Ti3InN2 [P63/mmc] (spin-orbit: if heavy) was studied in r2SCAN with the coupling to phonons, where its linear specific heat coefficient γ_el (r2SCAN, incl. any SOC correction) equals 13.22 mJ/(mol K²).
Within Eliashberg theory (on r2SCAN's linear response, with PBEsol's spin-orbit correction), Ta5Ra2O9 [P4/mmm] is found to have a linear specific heat coefficient γ_el (r2SCAN, incl. any SOC correction) of 6.12 mJ/(mol K²), a T_c (anisotropic Eliashberg, r2SCAN, any SOC correction included) of 3.0 K, an EPC constant λ of 0.23, an isotropic Migdal–Eliashberg critical temperature of 0.0 K, a λ⟨ω²⟩ (r2SCAN, with any SOC correction) of 365 meV² and a r2SCAN logarithmically averaged phonon energy ħω_log, with the spin-orbit coupling correction if any of 29.5 meV.